Computed values

[DFT-r2SCAN] BaIn3 (P6_3/mmc, no. 194): ⟨V_Bader⟩(Ba) = 30.2 Å³, ⟨V_Bader⟩(In) = 33.0 Å³